Fe4Pd15Zn [P4/mmm] / r²SCAN + SOC / anisotropy constant K -0.13 MJ/m³ / magnetic anisotropy energy (MAE) -0.058 meV per magnetic atom / spin part of the magnetisation 0.73 T
ZrSbS4 [C2/m] / r²SCAN+rVV10 / single-crystal elastic constant C11 35.3 GPa / single-crystal elastic constant C12 17.7 GPa / single-crystal elastic constant C13 29.3 GPa / single-crystal elastic constant C22 118 GPa / single-crystal elastic constant C23 26.0 GPa / single-crystal elastic constant C33 95.2 GPa
SrY3In4 [P4/mmm] / r²SCAN / density of electronic states at ε_F 0.51 per eV per atom
Sr3P6O6N8 [P-3], mobile electrons / r²SCAN + SOC / highest power factor normalised by the relaxation time at 300 K 5.7 ×10¹⁰ W/(m K² s) / highest power factor normalised by the relaxation time at 600 K 13 ×10¹⁰ W/(m K² s) / highest power factor normalised by the relaxation time at 900 K 19 ×10¹⁰ W/(m K² s)
Rb3MnF7 [P4/mbm] / r²SCAN+U / bulk modulus K 30 GPa
Ca3SnF2 [Cmcm] / r²SCAN / bulk modulus K 45 GPa
Cd3In2Se6 [R3] / r²SCAN+rVV10 / D_calc 5.46 g/cm3 / energy above the lowest-energy combination of other phases 21 meV per atom / cohesion energy 3.01 eV/atom
KLiMoO4 [Cc] / r²SCAN shifted to the HSE06 gap / photon energy at which the direct absorption coefficient reaches 1 μm⁻¹ 6.15 eV / calculated offset of the absorption onset above the band gap 0.00 eV / photon energy at which the direct absorption coefficient reaches 10 μm⁻¹ 6.20 eV / direct contribution to the absorption coefficient at 589 nm 0.00 per μm / photovoltaic efficiency limit of a 0.5 μm film from direct optical transitions 0.0 %
Rb2BiCuBr6 [Fm-3m] / r²SCAN+rVV10 / band center ε_3d − E_VBM of occupied Cu states -1.33 eV / n(Br 4p) per atom summed over filled states 5.5 / band center ε_4p − E_VBM of occupied Br states -3.19 eV
HfZrNi4 [F-43m] / r²SCAN / shear modulus 87.3 GPa / Young's modulus of elasticity 227 GPa / Poisson's ratio σ 0.30 / D_calc 10.2 g/cm3 / bulk modulus under hydrostatic loading 188 GPa / universal anisotropy index (5G_V/G_R + K_V/K_R − 6) 0.02
ScCo2Al [P4/mmm] / r²SCAN / real permittivity ε′ at 633 nm 8.6 / imaginary permittivity ε″ at 633 nm 23
Mg2Y6C(110) surface [C2/m], d_slab = 11.4 Å / v2-sregTM / mean density of states in a window of roughly ±0.2 eV centred on E_F 1.624 states/eV per atom
Hf2Au3Rh [P4mm] / MACE-MPA-0 (machine-learned potential) / elastic constant C44 67.75 GPa / Poisson's ratio (Hill) 0.360
RhO(PO4) [C2/c] / HSE06 / calculated bandgap energy 0.00 eV
ThAsTe [P4/nmm] / r²SCAN+rVV10 / bulk modulus K 82 GPa
Sn [Cmcm], +3% (001) biaxial strain, out-of-plane dimension fixed / r²SCAN / average nearest-neighbor distance 2.890 Å / minimum first-shell distance around Sn 2.878 Å / distance from Sn to its farthest first-shell neighbor 2.929 Å
La3ScSi2 [Immm] / r²SCAN / PDOS(E_F) of lanthanum 5d orbitals per eV per atom of La 0.78 / PDOS(E_F) of lanthanum 4f orbitals per eV per atom of La 0.088 / PDOS(E_F) of scandium 3d orbitals per eV per atom of Sc 1.04 / PDOS(E_F) of silicon 3p orbitals per eV per atom of Si 0.18
YAg3Al [P21/m] / r²SCAN / absorptive part of the interband relative permittivity at 0.5 eV 75 / absorptive part of the interband relative permittivity at 0.75 eV 72 / absorptive part of the interband relative permittivity at 1 eV 46 / absorptive part of the interband relative permittivity at 1.25 eV 33 / absorptive part of the interband relative permittivity at 1.5 eV 25 / absorptive part of the interband relative permittivity at 2 eV 14
YZnGa3 [I4mm] / HSE06 (remark: without LO-TO splitting) / maximum zone-center phonon frequency (no LO-TO splitting) 266 cm⁻¹
CoSc2O [R-3m] / BEEF-vdW / formation energy from the elements -1.49 eV/atom
CaPd2Sn [P63/mmc], Pb substituting for Sn, 1 in 8 / r²SCAN+SOC / substitution energy E_sub 0.61 eV
PdCuO2 [C2/m] / MACE-MPA-0 (machine-learned potential) (remark: without LO-TO splitting) / maximum zone-center phonon frequency (no LO-TO splitting) 550 cm⁻¹
GaAsO4 [Cmmm] / DD-r²SCANH with spin-orbit coupling / calculated bandgap energy 3.88 eV
Ag2NaInI4 [P2/m], at the lattice parameters of K2NaInI4 / HSE06 / calculated bandgap energy 2.67 eV